Crystal, Symmetry, Theory, Volume of the conventional unit cell [Å³], Number of formula units Z
BaSrAl4S4Se4, No. 21, PET-OMat-S+D3(BJ) (machine-learned potential), 720.9, 2